First-principles data

Crystal & Symmetry & System & Theory & Result \\
\hline
CaTi$_{2}$O$_{4}$ & Cmcm & Sb-on-Ca substitution ($\mathrm{Sb_{Ca}}$), 1 out of 6 & DFT (r2SCAN) & substitutional energy 7.39 eV \\
W$_{2}$Al$_{4}$Si & C2/m & (31-2) slab & DFT (r2SCAN) & surface energy per unit area 1.99 J m⁻² \\
Mg$_{2}$Si$_{5}$N$_{8}$ & Cc & - & hybrid DFT (HSE06) & calculated E$_{g}$ (direct) 4.77 eV; calculated band gap with SOC 4.69 eV \\
BaBiF$_{5}$ & Pbcm & - & hybrid DFT (HSE06) & calculated E$_{g}$ (direct) 6.95 eV; calculated band gap with SOC 6.31 eV; calculated smallest direct gap including spin–orbit coupling (SOC) 6.35 eV \\
Cu$_{2}$InGaS$_{4}$ & I-4 & - & DFT (r2SCAN) & elastic modulus c$_{11}$ 104 GPa; elastic modulus c$_{12}$ 64.8 GPa; elastic modulus c$_{13}$ 66.7 GPa; elastic modulus c$_{33}$ 107 GPa; elastic modulus c$_{44}$ 45.4 GPa; elastic modulus c$_{66}$ 44.7 GPa \\
Ta$_{3}$NbAu & P-1 & - & DFT (r2SCAN) & EFG V$_{zz}$ (Nb) 6.17 ×10²¹ V/m²; η$_{Q}$(Nb) 0.80; size of the Nb NMR quadrupolar coupling C$_{Q}$ 47.7 MHz; highest Nb NQR frequency 7.52 MHz \\
Np$_{3}$PuO$_{8}$ & Pm-3m & - & DFT (r2SCAN) & volume per atom 13.3 Å³ per atom \\
ReOs$_{3}$Si$_{4}$ & R3 & - & DFT (r2SCAN) & calculated VBM–CBM gap 0.00 eV \\